First-principles data

DFT-r2SCAN run on amorphous Pd40Cu30P20Ni10 (remark: a learned potential made the glass) finished: Kubo-Greenwood resistivity at 300 K = 157 μΩ cm